r2SCAN+U run on ZnCo3F8 [C222] finished: E_f = -2.34 eV/atom
DFT-r2SCAN run on ordered TaMo0.5W0.5C [P3m1, #156] finished: E_f = -0.39 eV/atom
PET-OMAD-S (machine-learned potential) run on SnS2 [Pbcn, #60] finished: E_f = -0.26 eV/atom [measured: SnS2 (berndtite, P-3m1): formation enthalpy -149.8 kJ/mol, or -0.5175 eV/atom (298 K)]
DFT-r2SCAN run on BiSeCl [Pnma, #62] finished: E_f = -0.76 eV/atom
DFT-r2SCAN run on BiNbO4 [C2/c, #15] finished: E_f = -2.28 eV/atom
DFT-r2SCAN run on FrHg3F9 [P6/mmm, #191] finished: E_f = -1.62 eV/atom
SG4 run on Hf8V [I4/mmm] (remark: doubtful: it includes the strain energy of another functional's geometry) finished: E_f = 0.17 eV/atom
DFT-r2SCAN run on TlIn5S8 [C2/m, #12] finished: E_f = -0.74 eV/atom
DFT-r2SCAN run on Ga4Al2N3P3 [P3m1, #156] finished: E_f = -0.55 eV/atom
r2SCAN+rVV10 run on Au3In [P6_3/mmc, #194] finished: E_f = -0.14 eV/atom
DFT-r2SCAN run on BaMgZn2F8 [P-1] finished: E_f = -3.22 eV/atom
DFT-r2SCAN run on Ba3Au2In9 [Immm, #71] finished: E_f = -0.52 eV/atom
DFT-r2SCAN run on Y2MgAg2 [P4/mbm, #127] finished: E_f = -0.28 eV/atom
DFT (LDA) run on ordered TiAgCuAl0.75Ga0.25 [P-43m, #215] (remark: doubtful: it includes the strain energy of another functional's geometry) finished: E_f = -0.16 eV/atom
DFT-PBEsol run on RaHg2P2 [P-3m1, #164] finished: E_f = -0.37 eV/atom
DFT-PBEsol run on NbMoC2 [P-6m2, #187] finished: E_f = -0.22 eV/atom
r2SCAN+rVV10 run on ordered Sn0.125Ge0.875 [P-43m, #215] finished: E_f = 0.03 eV/atom
DFT-r2SCAN run on Ti3GaO [Cmcm] finished: E_f = -1.46 eV/atom
DFT-HSE06 run on SrAl3Si [I4mm, #107] finished: E_f = -0.24 eV/atom
DFT-r2SCAN run on SrLaGe3 [Cmcm, #63] finished: E_f = -0.69 eV/atom
DFT-r2SCAN run on CdTiTeO6 [P-31c, #163] finished: E_f = -1.92 eV/atom
DFT-r2SCAN run on Tl2MnGeCl6 [R-3] (remark: not the ground state; doubtful: it includes the strain energy of another functional's geometry) finished: E_f = -1.21 eV/atom
HSEsol run on Mg6AuCd6Sn12P23 [P1] finished: E_f = -0.23 eV/atom
r2SCAN+U run on Ca2ScCrO6 [P2_1/c, #14] finished: E_f = -2.98 eV/atom
DFT-r2SCAN run on TbMn4Al8 [I4/mmm, #139] finished: E_f = -0.37 eV/atom
DFT-r2SCAN run on Li3Ag(NO3)4 [R32, #155] finished: E_f = -0.84 eV/atom
DFT-PBEsol run on Sr2Bi2O2Se3 [C2/m, #12] finished: E_f = -1.55 eV/atom
DFT-r2SCAN run on Mn4BiAs2 [P63/mmc] finished: E_f = -0.28 eV/atom
vdW-DF3-opt2 run on Re4Si7 [Cm, #8] finished: E_f = -0.39 eV/atom
DFT-r2SCAN run on Hf0.875Mo0.125O2 [P2_1/c, #14], randomly substituted solid solution finished: E_f = -3.56 eV/atom
DFT-r2SCAN run on CaMn2GeN4 [Cmcm, #63] finished: E_f = -0.49 eV/atom
DFT-r2SCAN run on Cs2AgAu [Amm2] finished: E_f = -0.17 eV/atom